{"compound": "LuAuPb", "space_group": "F-43m", "system": "(100) surface", "method": "r²SCAN+rVV10", "surface energy per unit area [J/m²]": 1.33}
{"compound": "MoSi2-type Au2Al(001)", "space_group": "I4/mmm", "system": "17.5 Å slab", "method": "PBE", "remark": "doubtful: it includes the strain energy of another functional's geometry", "surface energy per unit area [J/m²]": 1.07}
{"compound": "FeB-type hafnium monosilicide(100)", "system": "6.9 Å slab", "method": "RPBE", "remark": "doubtful: it includes the strain energy of another functional's geometry", "surface energy per unit area [J/m²]": 2.36}
{"compound": "BaCu2Ga(0001)", "space_group": "R-3m", "system": "differently terminated", "method": "r²SCAN", "surface energy per unit area [J/m²]": 0.83}
{"compound": "LaPd2Si", "space_group": "Pnma", "system": "(101) surface", "method": "r²SCAN", "surface energy per unit area [J/m²]": 1.11}
{"compound": "Cd3Hg2S3Se2(11-20)", "space_group": "R3m", "system": "8.6 Å slab", "method": "PBE+D3(BJ)", "remark": "doubtful: it includes the strain energy of another functional's geometry", "surface energy per unit area [J/m²]": 0.42}
{"compound": "CsPt2Sb2(105)", "space_group": "I4/mmm", "method": "r²SCAN+rVV10", "remark": "perhaps lowered by a distortion", "surface energy per unit area [J/m²]": 0.47}
{"compound": "nickel diantimonide(101)", "space_group": "Pnnm", "system": "NM calculation", "method": "r²SCAN", "surface energy per unit area [J/m²]": 0.62}
{"compound": "lanthanum disilicide(11-21)", "space_group": "P6/mmm", "method": "PBE", "surface energy per unit area [J/m²]": 0.78}
{"compound": "Ga4AlP5", "space_group": "R3m", "system": "(11-20) surface, 5.8 Å film", "method": "PBEsol", "surface energy per unit area [J/m²]": 0.96}
{"compound": "YBiO4", "space_group": "C2/c", "system": "(010) surface", "method": "r²SCAN+rVV10", "surface energy per unit area [J/m²]": 1.20}
{"compound": "Hf2Pt5Au(10-10)", "space_group": "P-62m", "method": "r²SCAN", "surface energy per unit area [J/m²]": 1.96}